First-principles data

Au6InGa2 (C2/c) was studied in r2SCAN, where its cell volume V (Z = 4) equals 662.4 Å³.